Computed values

## trigonal Fe1 O6 Rh1 Sr1 [P312, no. 149]
r2SCAN+U results
C11: 213 GPa
C12: 105 GPa
C13: 61.1 GPa
C33: 113 GPa
C44: 39.9 GPa
C15: -17.5 GPa

## tetragonal F2 Na2 O8 Si1 U2 [I41/amd, no. 141]
r2SCAN results
C11: 152 GPa
C12: 22.0 GPa
C13: 49.4 GPa
C33: 158 GPa
C44: 28.2 GPa
C66: 7.5 GPa